With BEEF-vdW, we obtain for In₇P₄Sb₃ (space group R3m) a cell volume V (hexagonal axes, Z = 3) of 1307 Å³.
Calculations on SrAlO₃ (space group Pm3̄m) with PBEsol yield a unit cell volume (5 atoms) of 54.37 Å³.
With rev-vdW-DF2, we obtain for CaPbTl₂Se₂Cl₂ (space group R3m) a unit-cell volume (hexagonal axes, 24 atoms) of 730.5 Å³.
With r2SCAN, we obtain for GdPtSi (space group P63/mmc) a cell volume V of 122.7 Å³, a number of atoms in the cell of 6 and a volume per atom of 20.45 Å³.
With r2SCAN, we obtain for GaI₃O₉ (space group P6₃) a volume of the conventional unit cell (Z = 2) of 383.1 Å³ and a volume per atom of 14.73 Å³.
Calculations on Al₂GeS (space group I4̄2d) with r2SCAN yield a volume of the conventional unit cell (16 atoms) of 350.2 Å³ and a volume per atom of 21.89 Å³.
With r2SCAN+rVV10, we obtain for LaGeP₂ (space group C2/m) a cell volume V (Z = 4) of 349.0 Å³ and a volume per atom of 21.81 Å³.
With r2SCAN, we obtain for RuIr3 (space group I4/mmm) a cell volume (8 atoms) of 112.1 Å³ and a volume per atom of 14.02 Å³.
With r2SCAN, we obtain for CsSnSb (space group R3m) a volume of the unit cell (hexagonal axes) of 378.9 Å³ and a number of formula units Z of 3.
Calculations on BaIn₂Te₂Se₂ (space group C2) with BEEF-vdW yield a unit cell volume of 513.5 Å³ and a number of atoms in the cell of 14.
With HSE06, we obtain for PdAgZnIn (space group F-43m) a unit-cell volume of 269.1 Å³, a number of atoms in the cell of 16 and a volume per atom of 16.82 Å³.
With r2SCAN, we obtain for SrInAlSe₄ (space group P4/nbm) a volume of the unit cell (Z = 2) of 406.1 Å³.
With PET-OMat-S (machine-learned potential), we obtain for Ga2AlAs3 (space group P3m1) a volume of the conventional unit cell (6 atoms) of 142.3 Å³ and a volume per atom of 23.72 Å³.
With r2SCAN, we obtain for Sc₅ZrZn₃ (space group P6₃/mcm) a volume of the unit cell of 366.1 Å³, a number of formula units Z of 2 and a volume per atom of 20.34 Å³.
Calculations on half-Heusler TiCoSb with r2SCAN-L yield a unit cell volume (Z = 4) of 201.8 Å³.
Calculations on Ta5W (space group C2/m) with r2SCAN+rVV10 yield a volume of the conventional unit cell (Z = 2) of 209.9 Å³ and a volume per atom of 17.49 Å³.